First-principles data

[r²SCAN] Cu3GeSe4 (I-42m): total spin moment per formula unit = 0.00 μB
[r²SCAN] CuBa2O4 (I4/mmm): total magnetic moment = 0.00 μB per formula unit